Bi1 Co2 Ga1 O5 in No. 29 by r2SCAN+U+rVV10 => volume of the conventional unit cell 928.8 Å³, number of atoms in the cell 72
In5 Si1 in No. 10 by HSE06 => unit-cell volume (6 atoms) 149.9 Å³
C2 Fe1 Sc1 in No. 129 by r²SCAN (remark: doubtful) => cell volume V 82.67 Å³, number of atoms in the cell 8
Hf1 Mo1 N6 Zr4 in No. 6 by r²SCAN => unit cell volume (12 atoms) 139.8 Å³
Ag2CdGeTe4 in I-42m by HSE06+D3 => volume of the conventional unit cell 489.6 Å³, number of atoms in the cell 16
Br5 Ca1 Pd1 in No. 15 by vdW-DF2 (remark: doubtful: it relaxed to a cell whose proportions differ from the given one's by over 8%) => cell volume (28 atoms) 903.4 Å³, volume per atom 32.26 Å³
AuCu2Sn in Amm2 by PBE => conventional cell volume (16 atoms) 265.0 Å³
Ni1 Pd2 Ti1 in No. 22 by r²SCAN => unit cell volume (Z = 4) 220.1 Å³, volume per atom 13.76 Å³
Bi1 K2 Mg2 Sb1 in No. 119 by PBEsol => volume of the conventional unit cell 1542 Å³, number of atoms in the cell 48, volume per atom 32.13 Å³
CrWF6 in Fm-3m by r2SCAN+U => unit cell volume 499.2 Å³, number of formula units Z 4
Br1 I3 P4 Sn4 in No. 8 by PBEsol => cell volume V 700.7 Å³, number of formula units Z 2, volume per atom 29.19 Å³
Cd1 Ni4 Yb1 in No. 216 by r²SCAN => cell volume V 332.7 Å³, number of atoms in the cell 24
Ge4Si in C2/m by PBEsol => conventional cell volume 443.1 Å³, number of formula units Z 4
Ag1 Cd1 Y4 in No. 123 by PBEsol => unit cell volume (Z = 1) 159.9 Å³
In2Ga2Al3As7 in R3m by GFN1-xTB (tight binding) => cell volume (hexagonal axes) 980.2 Å³, number of formula units Z 3
ZrTi2PtN in P4/mmm by r²SCAN => unit cell volume (Z = 1) 74.05 Å³
In1 O7 Sc1 Si2 in No. 5 by SevenNet-l3i5 (machine-learned potential) => unit cell volume (22 atoms) 267.1 Å³
ordered Mg$_{0.5}$Zn$_{0.5}$Se in No. 156 by PBEsol => unit cell volume 96.74 Å³, number of atoms in the cell 4
Cr1 La3 O6 S3 W1 in No. 176 by r²SCAN => unit cell volume (Z = 2) 429.8 Å³
Fe5 Ni1 in No. 65 by EAM (force field) => volume of the unit cell (12 atoms) 140.4 Å³
Hf1 N2 W1 in No. 187 by LDA => unit-cell volume (4 atoms) 42.27 Å³
Cd1 Mg2 Se4 Zn1 in No. 160 by SevenNet-l3i5 (machine-learned potential) => unit-cell volume (hexagonal axes) 646.1 Å³, number of formula units Z 3, volume per atom 26.92 Å³
Co4 Pd3 Ru1 in No. 8 by PBEsol => volume of the unit cell (Z = 2) 200.4 Å³, volume per atom 12.52 Å³
F6 Pb1 Rh1 in No. 148 by PBEsol => unit cell volume (hexagonal axes) 368.7 Å³, number of formula units Z 3
FeNiP in P4/nmm by r2SCAN+rVV10 => unit cell volume (Z = 2) 67.56 Å³
Hf3 Nb1 O8 in No. 25 by MACE-MPA-0 (machine-learned potential) => unit cell volume (Z = 1) 134.3 Å³
Ca3 In3 Mg2 in No. 71 by PET-OMat-S (machine-learned potential) => unit cell volume (16 atoms) 432.1 Å³
C$_{6}$H$_{12}$F$_{6}$N$_{2}$OSi in No. 4 by r2SCAN+rVV10 => unit cell volume 487.2 Å³, number of formula units Z 2
GaBNAs in P3m1 by PBEsol => conventional cell volume (4 atoms) 50.84 Å³
NbTe4 in P4/mcc by TM => volume of the unit cell 286.3 Å³, number of atoms in the cell 10, volume per atom 28.63 Å³
ordered MgSe$_{0.5}$Te$_{0.5}$ in No. 166 by PET-MAD-S 1.6 (machine-learned potential) => unit cell volume (hexagonal axes, 12 atoms) 279.8 Å³, volume per atom 23.32 Å³
Ba5In in C2/m by r2SCAN+rVV10 => cell volume (Z = 2) 661.3 Å³